First-principles data

BaBe<sub>2</sub>PAs (space group I4mm) | HSE06 | conventional cell volume (Z = 2) 187.0 Å³
Mn<sub>2</sub>CoSnC (space group C2/m) | r2SCAN | conventional cell volume 128.5 Å³ | number of formula units Z 2
Pd2In2Sn (space group Pmmn) | r2SCAN | conventional cell volume (10 atoms) 203.5 Å³
yttrium iron garnet (YIG) | revPBE | conventional cell volume (160 atoms) 1958 Å³
Zr<sub>2</sub>VSe<sub>4</sub> (space group C2/m) | r2SCAN | conventional cell volume 304.1 Å³ | number of formula units Z 2 | volume per atom 21.72 Å³
LaSc<sub>3</sub>InN<sub>5</sub> (space group P3) | r2SCAN | conventional cell volume 1082 Å³ | number of formula units Z 8
Ba<sub>2</sub>Sr<sub>2</sub>AsBiO (space group Imm2) | r²SCAN+D3(BJ)-ATM | conventional cell volume 454.2 Å³ | number of atoms in the cell 14 | volume per atom 32.44 Å³
FrMgF<sub>3</sub> (space group Pm-3m) | HSE06 | conventional cell volume (Z = 1) 78.15 Å³